- CoIrRuNb (Pmmm, orthorhombic), ε_biax = +1.6% in the (001) plane: rMS-RPBEl density of states within about 0.2 eV of the Fermi level 0.762 states/eV per atom, mean Fermi velocity 4.199 10⁵ m/s, energy relative to the unstrained cell 9.990 meV/atom, mean in-plane stress, positive in tension 7.263 GPa
- MnAg2TeO6 (0001) surface (R3, rhombohedral), outermost layer Ag, subsurface 3 O and Te, from the bulk band edges: r2SCAN+U surface electron affinity 3.80 eV